Computed values

Y3Rh2Pt (space group P4/mmm) by r2SCAN meta-GGA -> average volume per atom 20.3 Å³ per atom
alpha-niobium dioxide (space group I41/a) by RPBE -> total (electronic + ionic) dielectric constant 34.9 [measured: static permittivity 17.5 (low-temperature tetragonal, along c, 298 K, IR reflectance oscillator fit)]
Nb5Rh (space group Cmmm) by r2SCAN meta-GGA -> DOS at the Fermi level 0.64 per eV per atom
C45H27EuO6 (space group P1), (01-1)-oriented surface, outermost layer H (out of H3C), subsurface H, C, C (out of 3 C), H, HC (out of H2C) and HC by r²SCAN+rVV10 -> workfunction 4.24 eV
Bi2CuPdO6 (space group P21/c) by r²SCAN+U -> net spin moment 0.00 μB per atom
Pb6CdSe7 (space group I4/mmm) by GFN1-xTB (tight binding) -> lowest zone-centre optic mode frequency (negative when imaginary) 14.78 1/cm
YRhCoP2 (space group I-4m2), on the lattice of CaRhCoP2 by SevenNet-0 (machine-learned potential) (remark: without LO-TO splitting) -> highest-frequency Γ mode without LO–TO splitting 352 1/cm
Y3Pd2Sn4 (space group C2/m) by r2SCAN meta-GGA -> ⟨V_Bader⟩(Y) 16.9 Å^3, ⟨V_Bader⟩(Pd) 23.9 Å^3, ⟨V_Bader⟩(Sn) 29.3 Å^3
beta-Ga2O3 (space group C2/m), C on O's site next to Cl on O's site by r2SCAN meta-GGA -> binding energy of the complex (energy released on pairing) for C_O⁰ + Cl_O⁺ → (C_O–Cl_O)⁺ 0.18 eV, binding energy of the complex (energy released on pairing) for C_O²⁻ + Cl_O⁺ → (C_O–Cl_O)⁻ 1.37 eV
AgGaSe2 (AGSe) (space group P42/m) by r2SCAN meta-GGA -> G_H 4.06 GPa, Hill-averaged Young's modulus 10.57 GPa, elastic constant C11 13.57 GPa, elastic constant C12 1.13 GPa, elastic constant C13 4.58 GPa
K3Ge13Si4 (space group Fd-3m), (100) surface by r2SCAN meta-GGA (remark: perhaps lowered by a distortion) -> surface energy 0.47 J/m^2
PtSeSO8 (space group Cm) by optB88-vdW -> CBM effective mass 2.07 m0
RaSrCdSb2 (space group Cmc21), (010)-oriented surface, 9.4 Å film by SCAN+rVV10 -> calculated bandgap 0.58 eV
LaCu2Ag (space group R-3m) by r2SCAN meta-GGA -> interband contribution to ε_2 at 3 eV 9.1, interband contribution to ε_2 at 5 eV 5.8
RbScP2S7 (space group C2) by r²SCAN+rVV10 shifted to the HSE06 gap -> photon energy at which the direct absorption coefficient reaches 1 μm⁻¹ 3.42 eV, calculated absorption onset relative to the band gap 0.29 eV, photon energy at which the direct absorption coefficient reaches 10 μm⁻¹ 3.86 eV, α_dir(589 nm) 0.00 per μm, ideal solar cell efficiency for a 0.5 μm thick absorber with direct absorption only 2.0 %
CsNaFe2Br8 (space group P-1) by r²SCAN+U+rVV10 -> hull distance 36 meV atom⁻¹, density 3.57 g cm⁻³
skutterudite Co2Ge3Te3 (space group R-3), F_Te, site 18f at 0.02 0.18 0.33, in the growth that favours it most by r²SCAN with HSE06 band edges (remark: further charges may be stable) -> formation energy (charge +1, Fermi level at VBM) 1.64 eV, formation energy (charge 0, Fermi level at VBM) 2.73 eV
Sr2NpSe4 (space group Pbam) by r²SCAN+rVV10 -> ⟨V_Bader⟩(Sr) 19.8 Å^3, ⟨V_Bader⟩(Np) 20.6 Å^3, ⟨V_Bader⟩(Se) 37.0 Å^3
Ag2CuVTe4 (space group P-42m), conduction electrons by r²SCAN+SOC (remark: The undoped crystal's own electrons and holes change the coefficient by 10 μV/K or more up to 10¹⁹ per cm³ at 600 K and up to 10²⁰ at 900 K, and the second set's often at heavier doping and lower temperature too. Those values, of which some even have their sign reversed, hang on the gap, and on giving electrons and holes the same relaxation time. r2SCAN usually makes a gap too narrow) -> thermoelectric power (TEP) at 600 K with doping of 1e+18 per cubic centimetre 192 uV/K, thermoelectric power (TEP) at 600 K with doping of 1e+19 per cubic centimetre -528 uV/K, thermoelectric power (TEP) at 600 K with doping of 1e+20 per cubic centimetre -405 uV/K, thermoelectric power (TEP) at 600 K with doping of 1e+21 per cubic centimetre -216 uV/K
SrLa3Ti4O12 (space group P1) by r²SCAN+U -> Bader partial charge averaged over Sr sites 1.61 e, Bader partial charge averaged over La sites 2.13 e, Bader partial charge averaged over Ti sites 2.12 e, Bader partial charge averaged over O sites -1.37 e
CuZn2WO6 (space group P1), V_Zn⁰ (5-fold site), 30-atom cell by AM05 -> calculated largest energy gap near the Fermi level 1.647 eV, calculated HOMO-LUMO gap 0.101 eV
Sr2CaBi2 (space group P-3m1), at 300 K by r²SCAN+rVV10 -> lattice thermal conductivity 1.4 W m⁻¹ K⁻¹, isotopically pure κ_ph 1.4 W m⁻¹ K⁻¹, κ_L at 100 nm grain size 1.0 W m⁻¹ K⁻¹, phonon thermal diffusivity 1.3 mm²/s, heat capacity at constant volume (C_v) 1.06 MJ/(m³ K), anharmonic linewidth/frequency (heat-capacity-weighted, %) 3.4
NiPtTe10 (space group C2/m), -1% biaxial strain in the (001) plane by HISS -> near-Fermi-level density of states (DOS, window half-width ≈ 0.4 eV) 0.265 states/eV per atom
Fr2IBr (space group R-3m) by r²SCAN+rVV10 -> CBM effective mass 0.33 m0